Calculated properties

Formula & Symmetry & Method & Result \\
\hline
NiRu2Ir3 & P21/m & DFT (r2SCAN) & electric field gradient (EFG) V$_{zz}$ at nickel nuclei 1.78 ×10²¹ V/m²; nickel electric field gradient (EFG) asymmetry parameter 0.49; absolute value of eQV_zz/h at the nickel nucleus 6.97 MHz; highest Ni NQR frequency 3.62 MHz \\
CrTi$_2$V$_3$(PO$_4$)$_6$ & P1 & r2SCAN+U & electric field gradient (EFG) V$_{zz}$ at chromium nuclei 1.10 ×10²¹ V/m²; chromium electric field gradient (EFG) asymmetry parameter 0.75; absolute value of eQV_zz/h at the chromium nucleus 3.99 MHz; highest Cr NQR frequency 2.17 MHz \\
TiZn$_5$ & Cmmm & DFT (r2SCAN) & electric field gradient (EFG) V$_{zz}$ at titanium nuclei -0.97 ×10²¹ V/m²; titanium electric field gradient (EFG) asymmetry parameter 0.21; absolute value of eQV_zz/h at the titanium nucleus 5.78 MHz; highest Ti NQR frequency 1.23 MHz \\
Ag$_6$ZnIn & P4/mmm & DFT (r2SCAN) & electric field gradient (EFG) V$_{zz}$ at zinc nuclei -1.19 ×10²¹ V/m²; zinc electric field gradient (EFG) asymmetry parameter 0.00; absolute value of eQV_zz/h at the zinc nucleus 3.52 MHz; highest Zn NQR frequency 1.06 MHz; electric field gradient (EFG) V$_{zz}$ at indium nuclei 2.98 ×10²¹ V/m²; indium electric field gradient (EFG) asymmetry parameter 0.00 \\
Zn$_2$AuInS$_4$ & I$\bar{4}$2m & DFT (r2SCAN) & electric field gradient (EFG) V$_{zz}$ at zinc nuclei 1.41 ×10²¹ V/m²; zinc electric field gradient (EFG) asymmetry parameter 0.00; absolute value of eQV_zz/h at the zinc nucleus 4.16 MHz; highest Zn NQR frequency 1.25 MHz; electric field gradient (EFG) V$_{zz}$ at indium nuclei -5.91 ×10²¹ V/m²; indium electric field gradient (EFG) asymmetry parameter 0.00 \\
Rb$_2$MnBr$_5$ & I4mm & r2SCAN+U+rVV10 & electric field gradient (EFG) V$_{zz}$ at rubidium nuclei 1.64 ×10²¹ V/m²; rubidium electric field gradient (EFG) asymmetry parameter 0.04; absolute value of eQV_zz/h at the rubidium nucleus 5.28 MHz; highest Rb NQR frequency 2.64 MHz; electric field gradient (EFG) V$_{zz}$ at manganese nuclei -1.35 ×10²¹ V/m²; manganese electric field gradient (EFG) asymmetry parameter 0.00 \\
VSbSe$_4$ & C2/m & r2SCAN+rVV10 & electric field gradient (EFG) V$_{zz}$ at vanadium nuclei -7.16 ×10²¹ V/m²; vanadium electric field gradient (EFG) asymmetry parameter 0.52; absolute value of eQV_zz/h at the vanadium nucleus 9.01 MHz; highest V NQR frequency 1.87 MHz; electric field gradient (EFG) V$_{zz}$ at antimony nuclei 2.19 ×10²¹ V/m²; antimony electric field gradient (EFG) asymmetry parameter 0.96 \\
ScBi$_2$ & I4/mmm & r2SCAN+rVV10 & electric field gradient (EFG) V$_{zz}$ at scandium nuclei 2.86 ×10²¹ V/m²; scandium electric field gradient (EFG) asymmetry parameter 0.00; absolute value of eQV_zz/h at the scandium nucleus 15.2 MHz; highest Sc NQR frequency 3.25 MHz; electric field gradient (EFG) V$_{zz}$ at bismuth nuclei 47.3 ×10²¹ V/m²; bismuth electric field gradient (EFG) asymmetry parameter 0.00 \\
TlPrP$_2$S$_7$ & P2$_1$/c & r2SCAN+rVV10 & electric field gradient (EFG) V$_{zz}$ at thallium nuclei -2.94 ×10²¹ V/m²; thallium electric field gradient (EFG) asymmetry parameter 0.91 \\
K$_3$InBr$_6$ & P2$_1$/c & r2SCAN+rVV10 & electric field gradient (EFG) V$_{zz}$ at indium nuclei 1.73 ×10²¹ V/m²; indium electric field gradient (EFG) asymmetry parameter 0.21; absolute value of eQV_zz/h at the indium nucleus 32.4 MHz; highest In NQR frequency 5.38 MHz \\
NaLiMnCl4 & Imma & r2SCAN+U & electric field gradient (EFG) V$_{zz}$ at sodium nuclei 0.34 ×10²¹ V/m²; sodium electric field gradient (EFG) asymmetry parameter 0.49; absolute value of eQV_zz/h at the sodium nucleus 0.855 MHz; highest Na NQR frequency 0.445 MHz; electric field gradient (EFG) V$_{zz}$ at lithium nuclei 0.028 ×10²¹ V/m²; lithium electric field gradient (EFG) asymmetry parameter 0.18 \\
CaPd(BO$_3$)$_2$ & R$\bar{3}$ & DFT (r2SCAN) & electric field gradient (EFG) V$_{zz}$ at calcium nuclei -2.95 ×10²¹ V/m²; calcium electric field gradient (EFG) asymmetry parameter 0.00; absolute value of eQV_zz/h at the calcium nucleus 2.91 MHz; highest Ca NQR frequency 0.624 MHz; electric field gradient (EFG) V$_{zz}$ at boron nuclei 2.72 ×10²¹ V/m²; boron electric field gradient (EFG) asymmetry parameter 0.00 \\
La$_2$FeGa$_2$Ge$_4$ & I4/mmm & DFT (r2SCAN) & electric field gradient (EFG) V$_{zz}$ at lanthanum nuclei -0.55 ×10²¹ V/m²; lanthanum electric field gradient (EFG) asymmetry parameter 0.28; absolute value of eQV_zz/h at the lanthanum nucleus 2.73 MHz; highest La NQR frequency 0.581 MHz; electric field gradient (EFG) V$_{zz}$ at iron nuclei 2.90 ×10²¹ V/m²; iron electric field gradient (EFG) asymmetry parameter 0.25 \\
HfNb$_3$C$_4$ & Cmmm & DFT (r2SCAN) & electric field gradient (EFG) V$_{zz}$ at hafnium nuclei -2.26 ×10²¹ V/m²; hafnium electric field gradient (EFG) asymmetry parameter 0.03; absolute value of eQV_zz/h at the hafnium nucleus 184 MHz; highest Hf NQR frequency 39.5 MHz \\
CdMnPuO$_6$ & P$\bar{3}$1c & r2SCAN+U & electric field gradient (EFG) V$_{zz}$ at oxygen nuclei -6.79 ×10²¹ V/m²; oxygen electric field gradient (EFG) asymmetry parameter 0.64; absolute value of eQV_zz/h at the oxygen nucleus 4.20 MHz; highest O NQR frequency 1.18 MHz \\
Y$_3$Pd$_4$ & R$\bar{3}$ & DFT (r2SCAN) & electric field gradient (EFG) V$_{zz}$ at yttrium nuclei -2.80 ×10²¹ V/m²; yttrium electric field gradient (EFG) asymmetry parameter 0.17 \\